We ran PBEsol on ordered PtGe0.5Si0.5 (space group Pmma, orthorhombic) and found that its volume of the conventional unit cell (8 atoms) is 120.3 Å³.
We ran r2SCAN on La4Pt3Ag (space group Pmm2, orthorhombic) and found that its volume of the conventional unit cell (Z = 1) is 208.6 Å³.
When Hg3AsS4Cl (space group P63mc, hexagonal) is calculated with r²SCANh, the volume of the conventional unit cell (18 atoms) is 451.3 Å³.
We ran r2SCAN on Gd2Co2Ru3Ga9 (space group I4/mmm, tetragonal) and found that its volume of the conventional unit cell is 494.7 Å³, its number of atoms in the cell is 32 and its volume per atom is 15.46 Å³.
We ran r²SCAN+rVV10 on GeSbTe (space group Imm2, orthorhombic) and found that its volume of the conventional unit cell is 342.0 Å³ and its number of atoms in the cell is 12.
When Sr5Nb4O15 (space group P-3m1) is calculated with PBEsol, the volume of the conventional unit cell is 315.2 Å³ and the number of atoms in the cell is 24.
We ran optPBE-vdW on Sc3Zn (space group Pm-3m, cubic) and found that its volume of the conventional unit cell is 84.96 Å³ and its number of atoms in the cell is 4.
When half-Heusler ZrIrAs is calculated with r2SCAN, the volume of the conventional unit cell is 229.6 Å³ and the number of formula units Z is 4.
When Cs2AgSbTe4 (space group Fddd, orthorhombic) is calculated with r²SCAN+rVV10, the volume of the conventional unit cell (64 atoms) is 2723 Å³.
When HfFe6Al6 (space group Immm) is calculated with PBE, the volume of the conventional unit cell is 352.8 Å³, the number of atoms in the cell is 26 and the volume per atom is 13.57 Å³.
When Sr6Si2NH (space group R-3, rhombohedral) is calculated with r2SCAN, the volume of the conventional unit cell (hexagonal axes) is 811.8 Å³ and the number of formula units Z is 3.
When SrAg2Si2 (space group I4/mmm, tetragonal) is calculated with PBE, the volume of the conventional unit cell (Z = 2) is 205.3 Å³.